First-principles data

Calculations on CaNiCu2Zn2 (Amm2) with r2SCAN yield a net magnetisation of 0.00 μB per formula unit.

Calculations on intermetallic TiCo2 (#141) with LDA (remark: doubtful) yield a net magnetisation of 0.00 μB per formula unit.

Calculations on Nb7S12F (R3) with r2SCAN+rVV10 yield a net magnetisation of 0.00 μB per formula unit.

With PBEsol, we obtain for intermetallic Ir2Ni12CuAg (#65) (remark: another spin order may be lower) a net magnetisation of 7.03 μB per formula unit.

With r2SCAN, we obtain for C15 V2Ta (#227) a net magnetisation of 0.00 μB per formula unit.

Calculations on Nb3Cu (Pm-3n) with r2SCAN (remark: the magnetic order is undecided) yield a net magnetisation of 0.53 μB per formula unit.

With r2SCAN+rVV10, we obtain for V2Mo2O11 (vanadium molybdenum oxide) (#44) a net magnetisation of 0.00 μB per formula unit.

Calculations on La2O6 (#200) with r2SCAN yield a net magnetisation of 0.00 μB per formula unit.

Calculations on Tl2HfB2O6 (#166) with r2SCAN+rVV10 yield a net magnetisation of 0.00 μB per formula unit.

Calculations on Ba2RuBiO6 (barium ruthenium bismuth oxide) (#225) with r2SCAN+rVV10 (remark: not the ground state) yield a net magnetisation of 3.0 μB per formula unit.

With r2SCAN+U, we obtain for Ni2ZrO5 (nickel zirconium oxide) (#14) (remark: the magnetic order is undecided) a net magnetisation of 2.0 μB per formula unit.

Calculations on FeMn2Pb2O8 (P21/m) with r2SCAN yield a net magnetisation of 0.00 μB per formula unit.